Calculated properties

Q: What does r2SCAN+rVV10 give for La6SiAs2Te3 (C2/m)?
A: The N(EF) is 0.39 per eV per atom.

Q: What does DFT (PBEsol) give for BaAg3Ga (I4mm)?
A: The minimum optical phonon frequency ω_min at the Γ point (imaginary modes negative) is 18.83 1/cm.

Q: What does r2SCAN+rVV10 give for In3Te2Se (I4/mmm) (remark: without LO-TO splitting)?
A: The highest-frequency Γ mode without LO–TO splitting is 131 1/cm.

Q: What does r2SCAN+U with spin–orbit coupling give for MgNiO3 (R-3)?
A: The intrinsic electrical conductivity divided by the relaxation time at 900 K is 0.00021 ×10¹⁸ per Ω m s.